DFT results

We ran RPBE on the (3 1 0) facet of cubic Sc₂MnS₄ in Fd3̄m, no. 227 and found that its *H₂O adsorption energy ΔE from RPBE is -0.87 eV.